At the HSE12s level, intermetallic IrRh2Ga3 (P4/mmm) shows a cell volume V (Z = 1) of 80.82 Å³.
According to PBE+U, intermetallic Eu3Ni6Au2 (Im-3m) has a cell volume V of 781.4 Å³ and a number of atoms in the cell of 44.
At the r2SCAN meta-GGA level, LaNi6In6 (Immm) shows a cell volume V (26 atoms) of 438.9 Å³ and a volume per atom of 16.88 Å³.
At the DFT (PBEsol) level, intermetallic TaMo2 (I4/mmm) shows a cell volume V of 96.17 Å³ and a number of formula units Z of 2.
According to r2SCAN meta-GGA, cesium magnesium iron hydride (CsMgFeH7) (C2) has a cell volume V (Z = 2) of 240.0 Å³.
According to DFT (PBEsol), intermetallic SrHg2Mg2 (I4/mmm) has a cell volume V (10 atoms) of 257.9 Å³.
At the r²SCAN+U+rVV10 level, Tl2MnBr4Cl (P4/mmm) shows a cell volume V of 249.0 Å³ and a number of formula units Z of 1.
At the r²SCAN+rVV10 level, scandium niobium carbide (Sc6Nb2C5) (R-3m) shows a cell volume V (hexagonal axes, Z = 3) of 589.3 Å³ and a volume per atom of 15.11 Å³.
According to r²SCAN+U+rVV10, Ni(N2H5)2(SO4)2 (P-1) has a cell volume V (Z = 1) of 207.0 Å³.
At the r2SCAN meta-GGA level, intermetallic Li2SrRh3 (P6/mmm) shows a cell volume V (6 atoms) of 102.1 Å³.
According to r2SCAN meta-GGA, manganese cobalt carbide (MnCoC) (P21/c) has a cell volume V of 116.6 Å³, a number of atoms in the cell of 12 and a volume per atom of 9.720 Å³.
According to rSCAN, Cd4SnSiO8 (F-43m) has a cell volume V of 715.3 Å³ and a number of formula units Z of 4.
At the DFT (PBEsol) level, hafnium platinum hydride (Hf2PtH2) (I4/mmm) shows a cell volume V of 123.1 Å³ and a number of atoms in the cell of 10.
At the DFT (PBEsol) level, K3GaP2O8 (C2/m) shows a cell volume V (Z = 2) of 366.5 Å³ and a volume per atom of 13.09 Å³.
According to r2SCAN meta-GGA, strontium palladium antimonide (Sr3Pd4Sb4) (Immm) has a cell volume V of 524.7 Å³, a number of atoms in the cell of 22 and a volume per atom of 23.85 Å³.
At the DFT (PBEsol) level, Tl2ZrBr5I (I4mm) shows a cell volume V of 609.5 Å³ and a number of atoms in the cell of 18.
According to DFT (PBEsol), NaSr2InI5Br (P1) has a cell volume V of 419.9 Å³ and a number of formula units Z of 1.
According to r2SCAN meta-GGA, intermetallic Cr3Co (Pm-3n) (remark: doubtful) has a cell volume V of 89.49 Å³, a number of formula units Z of 2 and a volume per atom of 11.19 Å³.
According to MACE-MPA-0 (machine-learned potential), barium aluminum zirconium oxide (BaAl2ZrO6) (Imm2) has a cell volume V of 226.7 Å³ and a number of atoms in the cell of 20.
At the r2SCAN meta-GGA level, titanium ruthenium boride (TiRu3B2) (C2/m) shows a cell volume V of 808.6 Å³, a number of formula units Z of 12 and a volume per atom of 11.23 Å³.
According to DFT (PBEsol), strontium copper sulfide (SrCu2S4) (I41/a) has a cell volume V (28 atoms) of 574.2 Å³ and a volume per atom of 20.51 Å³.
According to HSE06 hybrid DFT, intermetallic Ba2Ir2Al7Ga (P2/m) has a cell volume V of 255.6 Å³ and a number of formula units Z of 1.
At the HSE06 hybrid DFT level, titanium zinc carbide (Ti3ZnC) (Pm-3m) shows a cell volume V of 70.77 Å³ and a number of atoms in the cell of 5.
According to DFT (PBE), zincblende CdSe (F-43m) has a cell volume V (Z = 4) of 236.5 Å³.
At the vdW-DF2 level, Y9Al3SO2 (P-3m1) shows a cell volume V (Z = 1) of 362.2 Å³.
At the HSE03 level, chalcopyrite BeCN2 shows a cell volume V (16 atoms) of 96.58 Å³ and a volume per atom of 6.037 Å³.
According to DFT (PBEsol), barium yttrium oxide (BaY2O2) (I4/mmm) has a cell volume V of 279.2 Å³, a number of formula units Z of 2 and a volume per atom of 27.92 Å³.
According to DFT (PBE), Ge2SnTiO6 (Pmm2) has a cell volume V (10 atoms) of 139.2 Å³ and a volume per atom of 13.92 Å³.
At the r2SCAN meta-GGA level, Li2AcAlTe2SeS (Cm) shows a cell volume V of 414.4 Å³ and a number of formula units Z of 2.
At the HSE06 hybrid DFT level, intermetallic Ca4Zn3Cu3Al2 (Pm) shows a cell volume V (12 atoms) of 237.1 Å³ and a volume per atom of 19.76 Å³.
According to MACE-MPA-0 (machine-learned potential), normal spinel Mg2TiO4 has a cell volume V of 608.2 Å³ and a number of formula units Z of 8.
At the DFT (PBEsol) level, Cs2Ag2Br3Cl3 (Fmm2) shows a cell volume V of 1152 Å³ and a number of formula units Z of 4.